Within r²SCAN, Ti3GeO8 in C222, no. 21 (600 K) is found to have a lattice thermal conductivity within one 100 nm grain (a) of 5.4 W/(m K), a lattice thermal conductivity within one 100 nm grain (b) of 3.1 W/(m K) and a lattice thermal conductivity within one 100 nm grain (c) of 5.3 W/(m K).
Ba2NdSbO6 in Fm-3m, no. 225 was studied in r²SCAN, where its electrons per atom (filled shells, Ba 5p) equals 5.9, its band centre from the valence band top (filled shells, Ba 5p) equals -10.98 eV, its electrons per atom (filled shells, Nd 5d) equals 1.5, its band centre from the valence band top (filled shells, Nd 5d) equals -2.36 eV, its electrons per atom (filled shells, Sb 5s) equals 0.7 and its band centre from the valence band top (filled shells, Sb 5s) equals -7.01 eV.
a scandium vanadate (100)/RbErO2 (0001) heterostructure was studied in r2SCAN+rVV10 with HSE06 band edges (remark: 4f levels left out), where its valence offset (film less substrate) equals -3.15 eV and its conduction offset (film less substrate) equals -4.10 eV.
Within r2SCAN+rVV10, ordered Cs1.5Rb0.5Se in P-4m2, no. 115 is found to have a volume of 47.1 Å³/atom.
Within r2SCAN+U, Ni5O4(AsO4)2 in C2, no. 5 is found to have an energy above hull of 96 meV/atom and a density of 5.22 g/cm³.
the cesium strontium vanadium fluoride Cs2SrV3F12 in C2/m, no. 12 was studied in r2SCAN+U, where its electron effective mass equals 6.90 m_e.
Within r²SCAN, C14 ZrAl2 in P63/mmc is found to have an elastic constant (C11) of 261 GPa, an elastic constant (C12) of 49.5 GPa, an elastic constant (C13) of 59.1 GPa, an elastic constant (C33) of 239 GPa and an elastic constant (C44) of 96.7 GPa.
Within r²SCAN, Sc6Ru5Pt in Cmmm is found to have a resistivity times mean free path along worst axis of 9.69 ×10⁻¹⁶ Ω m².
C10H11N3O2 in P-1, no. 2 was studied in r2SCAN+rVV10, where its electron density of states mass equals 9.1 m_e, its effective density of conduction states at 300 K equals 6.9e+20 per cm³, its distance to the next conduction band equals 0.21 eV, its hole mass equals 3.3 m_e, its hole density of states mass equals 3.9 m_e and its effective density of valence states at 300 K equals 2e+20 per cm³.
Within HSE, the (010) surface of Ba2AuN2 in C2/c (6.4 Å film) (remark: doubtful: the cells may differ in a second way, such as a distortion that only some of them made, so their differences needn't come from the stated change) is found to have a calculated band gap of 0.00 eV.
CrRu3Ga2 intermetallic in P4/mmm, no. 123 was studied in r²SCAN, where its reflectance (450 nm) equals 55 %, its reflectance (550 nm) equals 54 %, its reflectance (633 nm) equals 58 % and its reflectance (650 nm) equals 58 %.
Within HSE, ordered In1.5Ga0.5NAs in Amm2, no. 38 is found to have a transverse speed of sound in a polycrystal of 2.511 km/s and an elastic Debye temperature of 308.1 K.
Na5Pr4Si4O16F in I-4, no. 82 was studied in r²SCAN, where its electron mass (in the ab plane) equals 0.52 m_e and its electron mass (along c) equals 0.57 m_e.
Within r²SCAN, FePd4Ag intermetallic in Pmmm, no. 47 is found to have a bulk modulus of 164 GPa.
A neutral Mo vacancy in KV2Mo2O8(AsO4) in P-1 was studied in r2SCAN+rVV10, where its change of the net moment by a vacancy equals 0.01 μB.
Within r2SCAN+U, the barium scandium molybdenum oxide Ba2ScMoO6 in I4/mmm, no. 139 is found to have a formation energy of -3.12 eV/atom.